Calculated properties

Ti4BeZn3Cs8O16 (space group P1, No. 1) by r²SCAN -> cell volume V (32 atoms) 585.9 Å³
TaLaBa2O6 (space group R-3, No. 148) by r²SCAN -> cell volume V (hexagonal axes) 486.0 Å³, number of atoms in the cell 30, volume per atom 16.20 Å³
Cr8Sc7SrTe8O48 (space group P-1, No. 2) by r2SCAN+U -> unit cell volume 823.7 Å³, number of atoms in the cell 72, volume per atom 11.44 Å³
GaCu6Ge (space group P-6m2, No. 187) by SevenNet-0 (machine-learned potential) -> unit cell volume 101.5 Å³, number of atoms in the cell 8
CrO2 (chromium(IV) oxide) (space group I4/m, No. 87) by r2SCAN+rVV10 -> unit cell volume 275.0 Å³, number of formula units Z 8
Y4AuAsSe2 (space group P2/m) by GGA-PBEsol -> volume of the unit cell (8 atoms) 190.1 Å³
Cu2ZnSnS4 (copper zinc tin sulphide) (space group I-4, No. 82) by HSE -> unit cell volume 323.4 Å³, number of atoms in the cell 16
Pb2AlZr (space group Pmma, No. 51) by PET-OMat-S (machine-learned potential) -> cell volume (8 atoms) 198.4 Å³
Mo4Se2TeS5 (space group Cm, No. 8) by optB88-vdW -> conventional cell volume 501.0 Å³, number of formula units Z 2, volume per atom 20.87 Å³
hexagonal indium mononitride by GGA-PBEsol -> volume of the conventional unit cell 61.60 Å³, number of atoms in the cell 4, volume per atom 15.40 Å³
AlGa3AsP3 (space group Pm, No. 6) by HISS -> unit cell volume 165.3 Å³, number of formula units Z 1
NpPa3Rb4S12 (space group Im-3m, No. 229) by r2SCAN+rVV10 -> conventional cell volume 1140 Å³, number of atoms in the cell 40, volume per atom 28.51 Å³